ordered In0.75Al0.25As0.5Sb0.5 in P3m1, under 2 GPa pressure / r2SCAN+D3(BJ) / computed band gap: 0.0 eV
AgAlP2S6 in Fdd2 / r²SCAN (remark: signs depend on the cell's orientation) / Pockels coefficient (r13): 5.36 pm/V / Pockels coefficient (r33): -2.48 pm/V / Pockels coefficient (r51): 2.37 pm/V / Pockels coefficient (r23): -1.23 pm/V / Pockels coefficient (r42): 0.45 pm/V
Ba3Sb2O in Pbam, N(O) center, at the defect's most favorable μ limit / r2SCAN+rVV10 with HSE06 band edges (remark: further charges may be stable) / formation energy with Fermi level in mid gap: 2.18 eV
CsAg2SnCl8 in P-1 / r2SCAN+rVV10 / energy above hull: 51 meV/atom / cohesive energy: 2.93 eV/atom / density: 3.71 g/cm³ / formation energy with spin-orbit coupling: -1.168 eV/atom
Mg8RuZn2 in C2/m / r²SCAN / elastic constant (C44): 36.6 GPa / elastic constant (C55): 11.3 GPa / elastic constant (C66): 27.5 GPa / elastic constant (C15): -8.0 GPa / elastic constant (C25): 2.2 GPa / elastic constant (C35): 8.1 GPa
Sc4TiVPd6 in C2/m / r²SCAN (remark: doubtful) / net magnetic moment: 0.2 μB per atom
Li2AgPaSe4 in P2/m / r²SCAN / computed band gap: 0.3 eV
NiAs-type MgTe in P63/mmc, Sb(Te) center, at the defect's most favorable μ limit / r2SCAN+rVV10 with HSE06 band edges / formation energy with Fermi level in mid gap: 0.74 eV
Heusler GdAg2In(1 0 0) surface, outermost layer a half-occupied layer of Ag, subsurface GdIn / r²SCAN / moment within spheres of topmost atoms (Gd): 7.14 μB
LiNpICl4 in C2/m / r2SCAN+rVV10 / distance to the next valence band of its spin: 0.12 eV
Co4Pt5Cu in P4/mmm / HSE06 / density of states within about 0.2 eV of the Fermi level: 0.387 states/eV per atom / spin polarisation near the Fermi level: -41.54 % / largest spin moment on one atom: 2.375 μB
EuRhGe3 in I4mm / r²SCAN / volume: 20 Å³ per atom
eta2-CuAl(5 1 -1) surface, outermost layer CuAl2, subsurface Cu3Al / r²SCAN / surface energy: 1.4 J/m²
vacancy-ordered double perovskite Rb2SnBr6 in Fm-3m / r2SCAN + SOC / valence split off energy: 0.32 eV / valence spin splitting: 0.00 meV / valence spin splitting coefficient α: 0.00 eV Å / conduction spin splitting: 0.00 meV / conduction spin splitting coefficient α: 0.00 eV Å
La2ScHfPt2 in Ibam / r²SCAN / quadrupole coupling size (Sc): 12.1 MHz / highest NQR line (Sc): 2.56 MHz
BaAgAl in P21/c / r²SCAN / colour CIELAB (L*): 78 / colour CIELAB (a*): -3 / colour CIELAB (b*): 9 / colour CIELAB (C*): 9
WCoGe in P63mc, lattice parameters set to NbCoGe values / SOGGA11 / density of states within about 0.2 eV of the Fermi level: 0.745 states/eV per atom
Sr3Ru4Sn4 in I-43m / r²SCAN / elastic constant (C11): 137 GPa / elastic constant (C12): 66.0 GPa / elastic constant (C44): 41.6 GPa
ordered Sn0.25Si0.75Te2 in C2 / PBE0 / computed smallest direct gap: 2.511 eV
InAlO3 in P21/m / MACE-MPA-0 (machine-learned potential) / lowest optical phonon at the zone centre (negative if imaginary): 82.94 cm⁻¹
GeTe2 in P21/c / HSE06+D3(BJ) / computed band gap: 0.6 eV [experimental value: GeTe2 (phase not stated): optical gap = 0.82 eV (film, annealed at 100 °C, partly crystallised, Tauc plot)]
Au2SnBi in P-6m2 / rMS-RPBEl / mean Fermi velocity: 8.272 10⁵ m/s
ordered SnS1.25Te0.75 in P3m1, +2% [1-100] uniaxial strain, lateral dimensions fixed / PBEsol+D3(BJ) / density of states within about 0.4 eV of the Fermi level: 0.272 states/eV per atom
AlCr4S8 in F-43m, at 300 K / r²SCAN / cubic forces at classical thermal displacements percent of harmonic: 18 / four phonon percent of heat carrying phonons scattering: 9 / tunnelling percent of conductivity: 3